Computed values

At the PBEsol level, A15 Mo3Si in Pm-3n shows a coherence length without defects of 1127 nm, a product of λ and the phonons' mean square energy of 292 meV², a London penetration depth without defects of 41 nm and a logarithmic mean energy of the phonons that couple of 25.0 meV. According to PBEsol, cubic AlLa₃ in Pm-3m has a coherence length without defects of 16 nm, a product of λ and the phonons' mean square energy of 124 meV², a spread of the superconducting gap over the Fermi surface of 20 %, a London penetration depth without defects of 72 nm and a logarithmic mean energy of the phonons that couple of 7.4 meV. According to PBEsol, TiMo2AlC2 in P63/mmc has a coherence length without defects of 218 nm, a product of λ and the phonons' mean square energy of 665 meV², a spread of the superconducting gap over the Fermi surface of 31 %, a London penetration depth without defects of 72 nm and a logarithmic mean energy of the phonons that couple of 27.1 meV. According to PBEsol, hexagonal AuNb₂C in P6₃/mmc has a coherence length without defects of 1666 nm, a product of λ and the phonons' mean square energy of 388 meV², a London penetration depth without defects of 45 nm and a logarithmic mean energy of the phonons that couple of 17.7 meV. According to PBEsol, tetragonal SrGeN in P4/nmm has a coherence length without defects of 392 nm, a product of λ and the phonons' mean square energy of 269 meV², a spread of the superconducting gap over the Fermi surface of 38 %, a London penetration depth without defects of 49 nm and a logarithmic mean energy of the phonons that couple of 13.4 meV. At the PBEsol level, monoclinic Nb₄TaHf in P2/m shows a coherence length without defects of 19 nm, a product of λ and the phonons' mean square energy of 279 meV², a spread of the superconducting gap over the Fermi surface of 23 %, a London penetration depth without defects of 54 nm and a logarithmic mean energy of the phonons that couple of 12.8 meV. According to PBEsol, B20 BeAu has a coherence length without defects of 167 nm, a product of λ and the phonons' mean square energy of 610 meV², a spread of the superconducting gap over the Fermi surface of 41 %, a London penetration depth without defects of 50 nm and a logarithmic mean energy of the phonons that couple of 21.7 meV. At the PBEsol level, orthorhombic Pd₃NaH₂ in Cmmm shows a coherence length without defects of 216 nm, a product of λ and the phonons' mean square energy of 1525 meV², a spread of the superconducting gap over the Fermi surface of 125 %, a London penetration depth without defects of 53 nm and a logarithmic mean energy of the phonons that couple of 33.9 meV.